ferroelectric tin hexathiohypodiphosphate by DFT-r2SCAN => volume of the conventional unit cell (20 atoms) 493.6 Å³
cubic Laves phase lanthanum dialuminide (space group Fd-3m) by vdW-DF-cx => volume of the conventional unit cell 529.1 Å³, number of atoms in the cell 24, volume per atom 22.05 Å³
AgReBr6 (space group R-3) by r2SCAN+rVV10 => volume of the conventional unit cell (hexagonal axes) 640.8 Å³, number of atoms in the cell 24, volume per atom 26.70 Å³
gallium antimonate (GaSbO4) (space group P-42_1m) by r2SCAN+rVV10 => volume of the conventional unit cell 128.3 Å³, number of atoms in the cell 12